Calculated properties

Ti3NbMoGa3 (space group P4mm) by SevenNet-l3i5 (machine-learned potential) (remark: doubtful: it relaxed to a cell whose proportions differ from the given one's by over 8%) => enthalpy of formation -0.30 eV/atom
Ba2Pt5P (space group I4mm) by DFT (r2SCAN) (remark: metallic, and in good metals electrons carry most of the heat) => ratio of bulk to shear moduli (K/G) 2.82, longitudinal speed of sound 3.75 km s⁻¹, shear-wave speed cs 1.84 km s⁻¹, Debye sound velocity vD 2.07 km s⁻¹, θD 218 K, κph,min 0.52 W/(m K)
K6TcF12 (space group P-1, No. 2) by DFT (r2SCAN) => computed bandgap energy 0.34 eV
IrSiTe (space group P21/c, No. 14) by DFT (PBEsol) (remark: doubtful) => low-frequency dielectric constant 25.1
Ba2ZnSi (space group Amm2) by vdW-DF2 => enthalpy of formation -0.35 eV/atom
rhabdophane-type neodymium phosphate (11-20), top layer a half-occupied layer of O, then a half-occupied layer of O, a half-occupied layer of Nd2P2, a half-occupied layer of O, 2 O, a half-occupied layer of O and NdP by DFT (r2SCAN) => change in distance of the outermost O atoms from the slab midplane on relaxation -0.09 angstrom
PdPt2Sn4 (space group R-3m, No. 166) by DFT (r2SCAN) => interband ε2 at 0.5 eV 35, interband ε2 at 0.75 eV 45, interband ε2 at 1 eV 30, interband ε2 at 1.25 eV 28, interband ε2 at 1.5 eV 19, interband ε2 at 2 eV 16
PuS2Br2 (space group C2/m) by r2SCAN+rVV10 => mh* (DOS) 9.3 mₑ, valence-band effective DOS at 300 K 7.2e+20 cm^-3, splitting between the top valence band and the next same-spin band 0.02 eV
Na3GaS3 (space group P21/c, No. 14) by DFT (r2SCAN) => distance to the convex hull 0.0 meV per atom, atomization energy per atom 3.36 eV/atom, density 2.51 g/cm^3
Ba2AgInO4 (space group P4/mmm, No. 123) by DFT (r2SCAN) => density-of-states mass of conduction electrons 0.34 mₑ, Nc at 300 K 5e+18 cm^-3, energy separation to the next conduction band 2.34 eV, effective hole mass 0.71 mₑ, mh* (DOS) 1.7 mₑ, valence-band effective DOS at 300 K 5.8e+19 cm^-3
TiV3O8 (space group P1) by r2SCAN+U => fully spin-polarised energy range at the top of the valence band 2.18 eV, opposite-spin conduction band edge above the CBM 0.84 eV
B2Al3P5 (space group R3m) by PET-OMat-S (machine-learned potential) (remark: without LO-TO splitting) => maximum zone-center phonon frequency (no LO-TO splitting) 706 cm^-1
LaPt2Ga (space group Pnma, No. 62) by DFT (r2SCAN) => CIELAB lightness 79, CIELAB a* 0.00, b* value 5, metric chroma C*ab 5
CaAgAl2 (space group R-3m, No. 166) by DFT (r2SCAN) => silver 4d occupation number per atom 9.8, silver 4d band centre (filled states only, Fermi level at zero) -5.65 eV, aluminum 3p occupation number per atom 2.7, aluminum 3p band centre (filled states only, Fermi level at zero) -2.90 eV
KFeSe2 (space group C2/c, No. 15) by r2SCAN + SOC => magneto-crystalline anisotropy energy density K_MCA 0.097 MJ/m³, magnetocrystalline energy 0.065 meV per magnetic atom
Ca3ZnIn3Ge2 (space group P-62m) by DFT (r2SCAN) => computed bandgap energy 0.00 eV